Calculated properties

Calculations on Cr2CoNi6 (space group Fmmm) with r2SCAN yield a computed band gap of 0.00 eV.
With r2SCAN, we obtain for Cu3Au4Zn2 (space group C2/m) a L* (CIELAB colour) of 88, a CIE 1976 a* coordinate of 7, a b* value of 20 and a CIELAB chroma of 21.
Calculations on Fr2AgBr5 (space group I4mm) with r2SCAN+rVV10 yield an E_f of -1.12 eV atom⁻¹.
Calculations on Ca5Mn8O13 (space group R3m) with r2SCAN+U yield an effective density of states at the valence band edge at 300 K of 7.9e+19 cm⁻³, a VB1–VB2 splitting in the spin channel of the VBM of 0.00 eV and an energy separation between the spin-up and spin-down valence-band maxima of 0.07 eV.
Calculations on Ni6B2As (space group Immm) with r2SCAN yield a Ni 3d orbital occupancy per atom of 8.8, a normalized first moment of the occupied Ni 3d projected density of states about E_F of -2.32 eV, a B 2p orbital occupancy per atom of 2.8, a normalized first moment of the occupied B 2p projected density of states about E_F of -5.47 eV, an As 4s orbital occupancy per atom of 1.6 and a normalized first moment of the occupied As 4s projected density of states about E_F of -13.22 eV.
With WC, we obtain for SrLaO4 (space group Cm) (biaxially strained by +2.25% in the (100) plane) (remark: doubtful: the average over energy may be far from the value at the Fermi level itself, and can even change the other way) an average DOS within approximately ±0.2 eV of the Fermi level of 1.103 states/eV per atom.
With r2SCAN+D3(BJ), we obtain for P2Se3 (space group P-3m1) (on the lattice of As2Se3) a lowest q = 0 optical phonon frequency ν_opt (minus sign if imaginary) of -148.2 1/cm.
With rVV10, we obtain for La4Te3SeS2 (space group Pm) a bulk modulus B_0 of 28 GPa.
Calculations on Ni6GaSn (space group P4/mmm) with r2SCAN yield an electric field gradient (EFG) V_zz at gallium nuclei of -0.26 ×10²¹ V/m², a η_Q(Ga) of 0.00, a size of the Ga NMR quadrupolar coupling C_Q of 1.07 MHz, a Ga NQR frequency ν_NQR (highest line) of 0.537 MHz, an electric field gradient (EFG) V_zz at tin nuclei of 2.51 ×10²¹ V/m² and a η_Q(Sn) of 0.00.
With r2SCAN+rVV10, we obtain for Cu2MgGeTe4 (space group I-42m) an E_f of -0.31 eV atom⁻¹.
Calculations on Ge4Se3S (space group P-1) (temperature: 600 K) with r2SCAN+rVV10 yield a lattice contribution to the thermal conductivity of 1.9 W/m·K, a lattice thermal conductivity without isotope scattering of 2.0 W/m·K, a κ_lat (grain size 100 nm) of 1.6 W/m·K, a lattice component of thermal diffusivity of 1.1 mm²/s, an isochoric volumetric heat capacity of 1.78 MJ/(m³ K) and a heat-capacity-weighted anharmonic linewidth (% of frequency) of 2.4.
Calculations on BaSr2Ag3 (space group P4/mmm) with r2SCAN yield a D(E_F) of 0.79 per eV per atom.